DFT results

At the PBE0 level, Ca3EuTi8F40 [Cm] shows an enthalpy of formation of -3.7 eV atom⁻¹.
According to r2SCAN+rVV10, Ba6As3O2 [I4/mmm] has an enthalpy of formation of -1.9 eV atom⁻¹.
At the HSE06 level, BeCu2PbTe4 [P1] (remark: doubtful: it includes the strain energy of another functional's geometry) shows an enthalpy of formation of -0.2 eV atom⁻¹.
According to HSE06, HfZr2C2 [Immm] has an enthalpy of formation of -0.9 eV atom⁻¹.
According to r2SCAN+U, W3O8 [Pbam] has an enthalpy of formation of -2.1 eV atom⁻¹. Experiment gives W3O8 (phase not stated) a formation enthalpy of -2270 kJ/mol.
At the r2SCAN+rVV10 level, Mg2P2Se6 [R-3] shows an enthalpy of formation of -0.7 eV atom⁻¹.
According to HSE06+D3(BJ), ordered HgSe0.5S0.5 [P21/m] (remark: doubtful: it includes the strain energy of another functional's geometry) has an enthalpy of formation of -0.2 eV atom⁻¹.
At the PET-OMat-S (machine-learned potential) level, NbWGa [I4mm] shows an enthalpy of formation of 0.0 eV atom⁻¹.